Calculated properties

compound	space group	case	functional	result
Y5ZrN6	C2/m	(131) surface, ending in N over Y5ZrN4	DFT (r2SCAN)	specific surface energy 1.21 J m-2
Rb3HSe2O8	C2/c	-	DFT (r2SCAN)	pressure derivative of the band gap 59.7 meV/GPa; theoretical dE_g/d ln V -1.40 eV; theoretical a$_V$ (lowest direct gap) -1.40 eV; bulk modulus B 23.5 GPa
orthorhombic Li$_2$PbCuF$_8$ (lithium lead copper fluoride)	Cmmm	-	DFT (r2SCAN)	electron effective mass for density of states calculations 1.2 m0; 300 K effective density of conduction-band states N$_C$ 3.4e+19 cm^-3; gap to the next-higher conduction band in the same spin channel 0.48 eV; density-of-states mass m$_d$* for holes 27 m0; effective valence band density of states (300 K) 3.6e+21 cm^-3; ΔE to next VB (same spin) 0.73 eV
rhombohedral K$_4$NpPu$_3$S$_8$ (potassium neptunium plutonium sulfide)	R$\bar{3}$m	-	r²SCAN+rVV10	formation energy relative to the convex hull 0.0 meV atom⁻¹; crystal binding energy relative to isolated atoms 4.74 eV/atom; theoretical density 5.34 g/cc; heat of formation with spin-orbit effects included -1.928 eV/atom
RbLiUSe3	Cmcm	-	r²SCAN+rVV10	Rb 4p electron count per atom (filled states) 6.0; occupied Rb 4p band center relative to the valence band maximum -10.93 eV; U 6d electron count per atom (filled states) 2.4; U 5f electron count per atom (filled states) 2.9; occupied U 5f band center relative to the valence band maximum -0.66 eV; Se 4p electron count per atom (filled states) 4.7
monoclinic ordered TlIn$_{0.5}$Al$_{0.5}$Se$_2$	C2	-	r²SCAN+rVV10	In-site V$_{zz}$ 9.05 ×10²¹ V/m²; (V$_{xx}$ − V$_{yy}$)/V$_{zz}$ at the In site 0.31; magnitude of e²qQ/h at the In site 169 MHz; maximum indium nuclear quadrupole resonance (NQR) frequency 27.9 MHz; Al-site V$_{zz}$ 1.89 ×10²¹ V/m²; (V$_{xx}$ − V$_{yy}$)/V$_{zz}$ at the Al site 0.19
monoclinic Rb$_2$ErInBr$_6$ (rubidium erbium indium bromide)	P2$_1$/c	-	r²SCAN+rVV10	magnitude of e²qQ/h at the In site 31.2 MHz; maximum indium nuclear quadrupole resonance (NQR) frequency 5.07 MHz
SrCa2F6	I4/mmm	electrons	r²SCAN + SOC	Seebeck coefficient α for a doping density of 1e+18/cm³ at 600 K -517 μV/K; Seebeck coefficient α for a doping density of 1e+19/cm³ at 600 K -321 μV/K; Seebeck coefficient α for a doping density of 1e+20/cm³ at 600 K -141 μV/K